DFT results

Within r2SCAN+rVV10 with independent particles and HSE06's gap, where absorption reaches 1 per μm, phosphorus pentaselenide (P2Se5) [#14] (on the r2SCAN+rVV10 structure) is found to have a computed opt. band gap of 2.10 eV.

Within r2SCAN+U with independent particles and HSE06's gap, where absorption reaches 1 per μm, monoclinic nickel tungstate (on the r2SCAN+U structure) (remark: by direct transitions alone, 0.18 eV above the indirect gap) is found to have a computed opt. band gap of 4.16 eV. Experimentally, it has a band gap of 2.97 eV (wolframite).

Na2In2GeSe6 [#9] (on the r2SCAN+rVV10 structure) was studied in r2SCAN+rVV10 with independent particles and HSE06's gap, where absorption reaches 1 per μm, where its computed opt. band gap equals 2.71 eV. In the lab, Na2In2GeSe6 (Cc) shows a band gap of 2.47 eV (monoclinic).